Computed values

compound, symmetry, method, result
palladium silicide (Pd2Si), "Immm, #71", r2SCAN+D3(BJ), ρλ figure of merit for basal-plane transport 7.630 10⁻¹⁶ Ω m²; ρλ along the c-axis 13.21 10⁻¹⁶ Ω m²
Ta4BN, "I-4m2, #119", GGA-PBEsol, ρλ figure of merit for basal-plane transport 10.72 10⁻¹⁶ Ω m²; ρλ along the c-axis 31.55 10⁻¹⁶ Ω m²; Poisson's ratio from the Hill-averaged bulk and shear moduli 0.377; v_L (polycrystal) 4.476 km/s; S-wave velocity of the polycrystalline material 1.989 km/s; Debye characteristic temperature from elastic data 277.9 K